Computed values

GdSc22CrTe12Se24 (space group Pm) by r2SCAN+rVV10 => calculated band gap 0.70 eV
Ta$_{12}$O$_{29}$ (space group C2/m) by r²SCAN => rms displacement along one axis at 0 K (Ta) 0.027 Å, rms displacement along one axis at 0 K (O) 0.058 Å
Sr2Ag3In4Sn (space group P-4m2) by r²SCAN => width of hyperbolic range 0.00 eV, mean interband ε2 from 800 to 2500 nm 32
Mn$_{5}$FePt$_{2}$Ni$_{8}$ (space group P-1) by PBEsol => net moment 1.42 μB/atom